DFT results

wurtzite-kesterite CZSiS by r2SCAN+D4 => unit cell volume (Z = 2) 283.4 Å³, volume per atom 17.71 Å³
MnBe (space group Pm-3m, no. 221) by DFT-r2SCAN => unit cell volume (2 atoms) 20.26 Å³, volume per atom 10.13 Å³